DFT results

Formula & Symmetry & Theory & Remark & Total magnetization [μB per formula unit] \\
\hline
InS9 & R-3 & HSE06 & - & 0.00 \\
UOCl3 & Cmcm & r2SCAN+rVV10 & - & 0.00 \\
NaYCr2O6 & Pmn21 & r2SCAN & another spin order may be lower & 4.0 \\
CuNi3 & Pm-3m & revPBE & - & 1.55 \\
Tl2Ni3F8 & C2/m & r2SCAN+U & the magnetic order is undecided & 6.00 \\
Rh2CoSb & I4/mmm & r2SCAN & - & 2.21 \\
BiScTe3 & R3m & r2SCAN+rVV10 & - & 0.00 \\
Co4Ga13P4 & F-43m & PBE & - & 0.00 \\
Y3Mn13C2 & P6/mmm & PBE & another spin order may be lower & 11.27 \\
TiTa2S4 & C2/m & r2SCAN & - & 0.00 \\
SrMg2In2 & I4/mmm & PBEsol & - & 0.00 \\
V2CoNi2Si4 & P3m1 & r2SCAN+rVV10 & another spin order may be lower & 1.53 \\